Simulation summary

[r²SCAN+U+rVV10] NiS2O6F2 in P-3: mean Bader charge (Ni) = 1.50 e, mean Bader charge (S) = 4.11 e, mean Bader charge (O) = -1.38 e, mean Bader charge (F) = -0.72 e
[r²SCAN+rVV10 with HSE06 band edges] BiSiSe3 in R-3, Si vacancy, in the growth that favours it most (remark: further charges may be stable): formation energy with Fermi level in mid gap = 0.53 eV
[r²SCAN] Zn₄P₆ON₁₂ in I-43m, (110)-oriented surface, outermost layer a half-occupied layer of P, subsurface 2 N, Zn and P₂N₃: outer atoms move out from slab middle (P) = 0.12 Å
[r²SCAN+U] Cs₂Co₂PaO₆ in P2₁/m: energy above hull = 79 meV/atom, density = 5.64 g/cm³, formation energy with spin-orbit coupling = -2.209 eV/atom